tetragonal V₂NiCu (space group No. 123); DFT (PBEsol); bulk modulus: 206 GPa
tetragonal Fe₆AlGe (space group No. 123); DFT (r2SCAN); bulk modulus: 163 GPa
orthorhombic V₄WRu (space group No. 65); DFT (PBEsol); bulk modulus: 248 GPa
orthorhombic CaAl₂ThO₆ (space group No. 31); DFT (r2SCAN); bulk modulus: 195 GPa